Simulation summary

We ran DFT (r2SCAN) on the 193Ir Mössbauer spectrum of MgIr4B3 (Pmmm) and found that its site-averaged isomer shift δIS (rel. to Ir metal) is -0.33 mm/s.